DFT results

Crystal & Space group & System & measured & Theory & Remark & Computed E$_g$ [eV] \\
\hline
2H-NbS2 & P63/mmc & +4.5% shear strain between [1-100] and [0001] & unstrained NbS2 (2H, P63/mmc): band gap 0 eV (a metal, no gap) & GFN1-xTB (tight binding) & - & 0.00 \\
PtPdSe4 & C2/m & +1.5% biaxial strain in the (100) plane, other dimensions held & - & rVV10 & - & 0.00 \\
CsCl2 & I4/mmm & -0.5% uniaxial strain along [100] & - & TPSS & - & 2.58 \\
Li$_2$MgZrTe$_4$ & #10 & - & - & HSE06 hybrid DFT & - & 0.49 \\
CsK$_2$YNb$_2$O$_8$ & #156 & - & - & G0W0 with spin-orbit coupling & - & 6.75 \\
V$_2$MnSi & #40 & - & - & r2SCAN meta-GGA & - & 0.00 \\
NaEu$_4$S$_5$ & #87 & - & - & HSE06 hybrid DFT & - & 0.00 \\
Al$_8$SbAs$_7$ & #216 & - & - & HSE06 hybrid DFT & - & 1.65 \\
TmHI$_2$ & #160 & - & - & r2SCAN+rVV10 & 4f levels left out & 3.24 \\
Cd2STe & Pmn21 & (100) surface, 10.9 Å film & - & HSEsol & - & 2.18 \\
AsCu$_3$ & #221 & - & - & HSE06 hybrid DFT & - & 0.00 \\
SrHOBr & #186 & - & - & HSE06 hybrid DFT & - & 5.78 \\